DFT results

Q: What does r²SCAN give for Y6CoS4 (Cmcm)?
A: The magnetic moment on the cobalt atom is 1.61 Bohr magnetons.

Q: What does r²SCAN give for the 237Np Mössbauer spectrum of KNpPuBr6 (P-31c)?
A: The Np isomer shift relative to NpAl2 is 34 mm/s.

Q: What does r²SCAN+U give for Sr2CeMnO6 (P21/c)?
A: The dNN(Mn–O) is 1.92 Å, the dNN(Ce–O) is 2.21 Å and the dNN(Sr–O) is 2.56 Å.

Q: What does PET-OMat-S (machine-learned potential) give for tin incorporated on the aluminum sublattice (site 3 of 3) in Ca2Ag4Al5 (Fmmm) (1 out of 15)?
A: The substitution energy E_sub is 0.17 eV.

Task: estimate the r²SCAN result for TeO3 (Pnma).
Answer: εs 12.5

Task: estimate the r²SCAN result for SrAg6Al2 (P4/mmm).
Answer: ε2 at 0.5 eV excluding the intraband (Drude) term 84, ε2 at 0.75 eV excluding the intraband (Drude) term 80, ε2 at 1 eV excluding the intraband (Drude) term 38, ε2 at 1.25 eV excluding the intraband (Drude) term 22, ε2 at 1.5 eV excluding the intraband (Drude) term 19 and ε2 at 2 eV excluding the intraband (Drude) term 10

Task: estimate the r²SCAN+rVV10 result for Ba3Al2P4 (C2/c) (remark: without LO-TO splitting).
Answer: ω_max(Γ) 397 cm^-1

Q: What does r²SCAN with spin–orbit coupling give for Sn4OF6 (P212121)?
A: The spin splitting ΔEVB is 8 meV and the conduction-electron spin splitting is 0.00 meV.

Task: estimate the r²SCAN result for BaRh5Sb3 (Cmcm).
Answer: ħω_p 2.10 eV, square root of the mean-square Fermi velocity 2.67 ×10⁵ m/s, product of resistivity and mean free path 32.0 ×10⁻¹⁶ Ω m², ωp,min 1.61 eV, ħω_p (max) 2.44 eV and resistivity × MFP along the best axis 25.8 ×10⁻¹⁶ Ω m²

Task: estimate the r²SCAN result for delta-Ni2Al3 (P-3m1) (evaluated at temperature T = 600 K).
Answer: 50% quantile of the κL-weighted phonon frequency distribution 101 cm^-1 and 90% quantile of the κL-weighted phonon frequency distribution 200 cm^-1

Task: estimate the r²SCAN+rVV10 result for CdInBr2F (P21/m).
Answer: mh* along b 1.3 m_e, mh at 5° to the (100) plane normal 1.3 m_e and hole effective mass mh* at 5° from [001] 4.2 m_e

Q: What does r²SCAN give for CaCuAg2Al2 (Cmmm)?
A: The wavelength of the reflectance dip is 580 nm and the R at the reflectance dip is 56 %.